First-principles data

- AlB2-type titanium diboride (TiB2) (P6/mmm): PBEsol+DMFT electronic specific heat coefficient C_el/T 1.068 mJ/(mol K²) [lab value: Sommerfeld coefficient = 1.401 mJ/(mol K²)]